Simulation summary

Crystal	Space group	Theory	Plasma energy [eV]	rms Fermi velocity ⟨v_F²⟩^(1/2) [×10⁵ m/s]	ρλ [×10⁻¹⁶ Ω m²]	Minimum unscreened plasma frequency [eV]	Maximum plasma frequency [eV]	Resistivity–mean free path product along the best axis [×10⁻¹⁶ Ω m²]
Rh6VZn	P4/mmm, tetragonal	r²SCAN	4.91	3.21	7.99	4.43	5.13	7.59
Au3SbSn5	P2/m, monoclinic	r²SCAN	4.36	7.68	21.6	3.14	5.62	13.5